DFT results

According to PBEsol+DMFT, cubic CrCo3 in No. 221 has a Sommerfeld coefficient γ of 20.752 mJ/(mol K²).